DFT results

crystal & symmetry & system & theory & remark & result \\
\hline
tetragonal zircon bismuth vanadium tetraoxide & - & - & DFT-r2SCAN & - & CBM shift per unit temperature at room temperature excluding lattice expansion -0.26 meV/K; conduction band edge shift due to zero-point motion in a fixed cell -226 meV; CBM renormalization at room temperature without thermal expansion -275 meV \\
hexagonal HfZnAl & P$\bar{6}$m2 & - & DFT-r2SCAN & - & ρλ product along the least favorable axis 28.0 ×10⁻¹⁶ Ω m² \\
orthorhombic MgCd$_{2}$Se$_{2}$S & Cmc2$_{1}$ & CB electrons & r2SCAN + SOC & - & maximum power factor divided by relaxation time at room temperature 1.7 ×10¹⁰ W/(m K² s); maximum power factor divided by relaxation time at 600 K 4.7 ×10¹⁰ W/(m K² s); maximum power factor divided by relaxation time at 900 K 8.3 ×10¹⁰ W/(m K² s) \\
orthorhombic Ti$_{7}$RhAl$_{4}$C$_{4}$ & Aem2 & two widely spaced dopants & DFT (LDA) & doubtful: it includes the strain energy of another functional's geometry & pair interaction energy E$_{int}$ (negative values indicate attraction) 0.238 eV \\